DFT results

Compound, Space group, Case, Functional, Remark, Result
RuMo4Ni, P3m1, pressure: 10 GPa, SOGGA, -, atomic volume 14 Å^3/atom
CuHgSeBr, Pmma, "Cu vacancy, equilibrated with the crystal's decomposition phases", r2SCAN+rVV10 with HSE06 band edges, further charges may be stable, defect formation energy at mid-gap 0.02 eV
BaSr6Mg2, P4/mmm, -, r²SCAN, -, nearest-neighbour Mg–Mg distance 2.94 Å; minimum Sr–Mg interatomic distance 3.62 Å; nearest-neighbour Sr–Sr distance 4.11 Å; minimum Ba–Mg interatomic distance 4.36 Å
Ta3Mn4Ga, P4/mmm, -, r²SCAN, -, saturation magnetization 0.58 T; DOS spin polarization at EF -19 %
VMoAs4, Cm, -, r²SCAN, -, theoretical band gap 0.0 eV
Y2RuSi2, C2/m, -, r²SCAN, -, D(EF) 0.51 per eV per atom
CsTlSiSe3, C2/m, -, G₀W₀@r2SCAN (with r2SCAN's spin-orbit coupling added), -, theoretical minimum direct band gap (G0W0+SOC) 3.71 eV; theoretical offset of the smallest direct gap above the band gap in G0W0 with SOC 0.30 eV
Co3Ni4Rh2, C2/m, -, r²SCAN, -, (ρλ)_max (worst transport axis) 10.6 ×10⁻¹⁶ Ω m²; spin polarization P of the electric current 53 %